## Na3Ca3Sb2Bi (P-62m)
PET-OMat-S (machine-learned potential) results
cell volume: 268.6 Å³
number of atoms in the cell: 9
volume per atom: 29.84 Å³

## Ti2O3F2 (No. 65)
r²SCAN results
volume of the unit cell: 178.1 Å³
number of formula units Z: 2
volume per atom: 12.72 Å³

## Cs5AgO2Te (No. 123)
PET-OMat-S (machine-learned potential) results
volume of the conventional unit cell: 366.9 Å³
number of atoms in the cell: 9
volume per atom: 40.77 Å³

## Ba8BiZn4W3O24 (No. 221)
r²SCAN results
cell volume V: 546.8 Å³
number of formula units Z: 1

## Pt5AlSi (No. 123)
HSE06 results
unit cell volume (7 atoms): 104.7 Å³

## Pb4CdS2Te3 (Cm)
PET-OMat-S (machine-learned potential) results
conventional cell volume: 627.1 Å³
number of formula units Z: 2

## LaInH6 (No. 166)
r²SCAN+rVV10 results
unit cell volume (hexagonal axes, Z = 3): 258.3 Å³

## Y5ScRh3Pd3 (No. 44)
PBEsol results
conventional cell volume: 468.1 Å³
number of atoms in the cell: 24
volume per atom: 19.50 Å³

## Ti5WGa2 (No. 139)
PET-OMat-S (machine-learned potential) results
conventional cell volume (Z = 2): 259.4 Å³
volume per atom: 16.21 Å³

## Cs2SbBr6Cl (No. 225)
r²SCAN+rVV10 results
unit cell volume: 1439 Å³
number of atoms in the cell: 40

## AsSe2 (C2)
r²SCAN results
volume of the conventional unit cell: 694.1 Å³
number of atoms in the cell: 24

## Pd5Au (Cmmm)
EAM (force field) results
unit cell volume: 181.1 Å³
number of atoms in the cell: 12

## CaV2O6 (calcium metavanadate) (No. 12)
rev-vdW-DF2 results
unit-cell volume: 250.5 Å³
number of atoms in the cell: 18

## La5Sn3 (No. 193)
r²SCAN results
unit-cell volume: 554.8 Å³
number of formula units Z: 2
volume per atom: 34.67 Å³

## Ho2ThAsSe2 (No. 71)
r²SCAN results
cell volume V (12 atoms): 295.3 Å³

## Ga4PN2As (No. 25)
MACE-MPA-0 (machine-learned potential) results
volume of the conventional unit cell (Z = 1): 132.6 Å³

## In3Al2GaP3As3 (Cm)
PBEsol results
volume of the conventional unit cell (24 atoms): 577.8 Å³
volume per atom: 24.08 Å³

## LaGa3O3 (No. 160)
r²SCAN results
volume of the conventional unit cell (hexagonal axes, Z = 3): 357.6 Å³

## Mg2SbBr (R-3m)
r²SCAN results
unit cell volume (hexagonal axes, Z = 3): 320.1 Å³
volume per atom: 26.68 Å³

## Pb2(CN2)S (C2/m)
r²SCAN+rVV10 results
cell volume (Z = 4): 481.7 Å³
volume per atom: 20.07 Å³

## CdCoC2O6 (No. 148)
r²SCAN results
volume of the conventional unit cell (hexagonal axes): 310.7 Å³
number of formula units Z: 3
volume per atom: 10.36 Å³

## YVFe11 (No. 44)
r²SCAN results
unit-cell volume (26 atoms): 346.1 Å³

## HfSeH2 (R3m)
optB88-vdW results
unit cell volume (hexagonal axes, Z = 3): 144.8 Å³

## TlSbS2 (thallium antimony disulfide) (No. 91)
HSE06 results
cell volume V (16 atoms): 495.2 Å³